Calculated properties

Task: estimate the r²SCAN+rVV10 result for a (10-1)-oriented Cs6GaSb3 surface (P21/m) (top layer Cs, then 2 Cs, Sb, Cs and 2 Sb).
Answer: bulk CBM minus lowest unoccupied surface-state energy 0.26 eV and scalar surface stress ½ Tr f (positive if tensile) 0.3 N/m

Task: estimate the r²SCAN+U result for a (100)-oriented manganese(III) fluoride surface (C2/c) (top layer a half-occupied layer of F, then F and Mn).
Answer: bulk CBM minus lowest unoccupied surface-state energy 0.15 eV and scalar surface stress ½ Tr f (positive if tensile) 0.7 N/m

Q: What does r²SCAN+U give for the (110) surface of FeAl2O4 (I41/amd) (ending in half a plane of Fe over 2 O)?
A: The bulk CBM minus lowest unoccupied surface-state energy is 1.30 eV and the scalar surface stress ½ Tr f (positive if tensile) is 1.8 N/m.

Task: estimate the r²SCAN+rVV10 result for a (100)-oriented LiSrSb surface (Pnma) (top layer a half-occupied layer of Sr, then Li, Sb, Sb, Li, 2 Sr and Li) (remark: The ionisation energy lies outside the usual range, so it may be wrong).
Answer: bulk CBM minus lowest unoccupied surface-state energy 0.53 eV and scalar surface stress ½ Tr f (positive if tensile) 0.1 N/m

Task: estimate the r²SCAN+rVV10 result for the (100) surface of zinc-blende MgSe (F-43m) (ending in half a plane of Mg over Se).
Answer: bulk CBM minus lowest unoccupied surface-state energy 0.18 eV and scalar surface stress ½ Tr f (positive if tensile) -0.3 N/m

Task: estimate the r²SCAN+U result for a (11-1)-oriented Ni3Se4O10Cl2 surface (C2/m) (top layer Cl, then Ni).
Answer: bulk CBM minus lowest unoccupied surface-state energy 0.33 eV and scalar surface stress ½ Tr f (positive if tensile) 0.3 N/m

Q: What does r²SCAN+U give for the (01-1) surface of SrV4O10 (P-1) (ending in O (out of VO) over V (out of VO) and O)?
A: The bulk CBM minus lowest unoccupied surface-state energy is 0.20 eV and the scalar surface stress ½ Tr f (positive if tensile) is 1.0 N/m.

Task: estimate the DFT-r2SCAN result for a (100)-oriented Li3Ba2TaN4 surface (C2/c) (top layer Li, then Ba).
Answer: bulk CBM minus lowest unoccupied surface-state energy 1.02 eV and scalar surface stress ½ Tr f (positive if tensile) 0.5 N/m